DFT results

At the hybrid DFT (HSE06) level, MgZnC (space group P4222, #93) shows a cell volume V of 147.4 Å³ and a number of atoms in the cell of 12.

At the DFT (PBEsol) level, Li2SbNbO6 (space group P4/m) shows a volume of the conventional unit cell of 112.1 Å³ and a number of formula units Z of 1.

At the DFT (r2SCAN) level, cadmium selenate (space group Pmn21, #31) shows a conventional cell volume (Z = 2) of 162.2 Å³.

At the DFT (r2SCAN) level, SrPbF4 (space group P4/mmm, #123) shows a unit cell volume (Z = 1) of 100.4 Å³.

According to PET-MAD-S 1.6 (machine-learned potential), In6Al2As5PSb2 (space group Imm2, #44) has a cell volume V (32 atoms) of 903.2 Å³.

According to DFT (PBEsol), MnCoSi (space group P63/mmc) has a volume of the unit cell (Z = 2) of 65.32 Å³.

At the DFT (r2SCAN) level, Sr2MnPt3Si4 (space group P-4m2, #115) shows a unit cell volume of 184.5 Å³, a number of atoms in the cell of 10 and a volume per atom of 18.45 Å³.

At the WC level, zincblende aluminum phosphide shows a unit cell volume of 166.0 Å³, a number of formula units Z of 4 and a volume per atom of 20.75 Å³.

At the PBE+D3 level, SnCuO2 (space group P4/nmm, #129) shows a unit cell volume (Z = 2) of 119.9 Å³.

At the DFT (r2SCAN) level, CsTc2As2 (space group I4/mmm, #139) shows a unit cell volume (10 atoms) of 240.4 Å³.

At the EAM (force field) level, auricupride (AuCu3) shows a volume of the unit cell (Z = 1) of 52.10 Å³ and a volume per atom of 13.03 Å³.

At the PET-OMat-S (machine-learned potential) level, SrAlSn (space group P-6m2, #187) shows a unit cell volume of 89.59 Å³, a number of atoms in the cell of 3 and a volume per atom of 29.86 Å³.

According to MS-B86bl, Hf2ZnN (space group R-3m) has a unit cell volume (hexagonal axes) of 183.9 Å³ and a number of atoms in the cell of 12.

According to PET-OMAD-S (machine-learned potential), Be2Hg8Se6TeS3 (space group C2) has a conventional cell volume of 1022 Å³ and a number of atoms in the cell of 40.

At the DFT (PBEsol) level, Nb2Ru (space group P-3m1) shows a volume of the conventional unit cell (Z = 2) of 96.00 Å³ and a volume per atom of 16.00 Å³.

According to r2SCAN+rVV10, Y2Mn3P4 (space group R-3m, #166) has a volume of the conventional unit cell (hexagonal axes, 27 atoms) of 515.2 Å³.

According to hybrid DFT (HSE06), Mg3ZnSeTe3 (space group Cm, #8) has a volume of the unit cell (16 atoms) of 490.8 Å³ and a volume per atom of 30.67 Å³.

According to DFT (PBEsol), Mg2In (space group P-62m) has a conventional cell volume of 203.2 Å³, a number of atoms in the cell of 9 and a volume per atom of 22.58 Å³.

At the DFT (r2SCAN) level, Y3Rh4In7 (space group C2/m, #12) shows a volume of the conventional unit cell (28 atoms) of 597.8 Å³.

At the DFT (PBEsol) level, ordered Mg0.8Zn0.2Se (space group R-3m, #166) shows a conventional cell volume (hexagonal axes, 30 atoms) of 595.0 Å³.

At the r2SCAN+rVV10 level, BiSc4IrSb4I30 (space group P1) shows a unit-cell volume (Z = 1) of 1593 Å³.

At the DFT (PBEsol) level, Sn3GePb3 (space group Cm, #8) shows a unit-cell volume of 988.2 Å³, a number of formula units Z of 4 and a volume per atom of 35.29 Å³.

At the DFT (r2SCAN) level, PtCu6Tl (space group P-6m2, #187) shows a volume of the conventional unit cell of 107.1 Å³ and a number of formula units Z of 1.

According to HSEsol, tetragonal TlInSe2 (space group I4/mcm) has a unit cell volume (Z = 4) of 437.3 Å³.

At the r2SCANh level, Ag4In4(TeO4)(SeO4)7 (space group Cm, #8) shows a unit cell volume of 1414 Å³, a number of formula units Z of 2 and a volume per atom of 14.73 Å³.

At the hybrid DFT (HSE06) level, CsRbNa2BrCl3 (space group Cm, #8) shows a unit-cell volume of 527.2 Å³ and a number of formula units Z of 2.

At the DFT (r2SCAN) level, CePdZn (space group Pnma) shows a unit-cell volume (Z = 4) of 249.0 Å³.

According to r2SCAN+rVV10, In2AlN3 (space group I-4m2, #119) has a unit-cell volume of 163.0 Å³ and a number of formula units Z of 2.

At the SevenNet-l3i5 (machine-learned potential) level, Nb3Co2PtSi3 (space group P3m1, #156) shows a cell volume V (9 atoms) of 143.8 Å³ and a volume per atom of 15.98 Å³.

At the r2SCAN+rVV10 level, PbWS4 (space group P1, #1) shows a volume of the unit cell (Z = 1) of 133.5 Å³.

At the DFT (r2SCAN) level, LiClF4 (space group I-4, #82) shows a volume of the conventional unit cell of 173.0 Å³ and a number of atoms in the cell of 12.

At the DFT (r2SCAN) level, La2Rh2Ge (space group C2/c, #15) shows a volume of the unit cell (20 atoms) of 437.0 Å³ and a volume per atom of 21.85 Å³.